DFT results

Sr3Cd2O5 (space group No. 166)
functional: r2SCAN
conventional cell volume (hexagonal axes): 458.4 Å³
number of formula units Z: 3

zinc molybdenum oxide (space group No. 13)
functional: PET-OMat-S (machine-learned potential)
conventional cell volume: 136.0 Å³
number of atoms in the cell: 12

Ba7PbMn6O20 (space group No. 8)
functional: r2SCAN
conventional cell volume (Z = 2): 947.2 Å³

Ba4PtP (space group P2/m)
functional: HSE06
conventional cell volume (6 atoms): 293.1 Å³

Ti3VMo (space group No. 12)
functional: r2SCAN
conventional cell volume: 322.0 Å³
number of formula units Z: 4
volume per atom: 16.10 Å³

AgCo2Cu2Al5 (space group C2/m)
functional: MACE-MPA-0 (machine-learned potential)
conventional cell volume: 282.7 Å³
number of atoms in the cell: 20

Mg4AgAu3 (space group No. 229)
functional: PBEsol
conventional cell volume: 276.9 Å³
number of atoms in the cell: 16
volume per atom: 17.31 Å³

copper monoxide (space group No. 216)
functional: SevenNet-l3i5 (machine-learned potential)
conventional cell volume: 93.45 Å³
number of atoms in the cell: 8
volume per atom: 11.68 Å³

Ag6Sn3Ge4Si3P12 (space group No. 146)
functional: r²SCAN+rVV10
conventional cell volume (hexagonal axes): 1678 Å³
number of formula units Z: 3

HfSi2 (space group P6/mmm)
functional: SCAN
conventional cell volume: 47.69 Å³
number of formula units Z: 1
volume per atom: 15.90 Å³

rhombohedral tungsten(IV) sulfide
functional: PBE+D3(BJ)
conventional cell volume (hexagonal axes): 156.2 Å³
number of atoms in the cell: 9

NaCuMn2O6 (space group Cmcm)
functional: r²SCAN+rVV10
conventional cell volume (Z = 4): 469.2 Å³
volume per atom: 11.73 Å³

SnCdO2 (space group P4mm)
functional: SevenNet-l3i5+D3(BJ) (machine-learned potential)
conventional cell volume (4 atoms): 63.97 Å³

2H-tungsten(IV) telluride
functional: rev-vdW-DF2
conventional cell volume: 154.0 Å³
number of atoms in the cell: 6

HfTa3Si4 (space group No. 25)
functional: PET-MAD-S 1.6 (machine-learned potential)
remark: doubtful: it relaxed to a cell whose proportions differ from the given one's by over 8%
conventional cell volume (8 atoms): 131.4 Å³

TaNiSe5 (space group No. 63)
functional: r²SCAN+rVV10
conventional cell volume (28 atoms): 599.2 Å³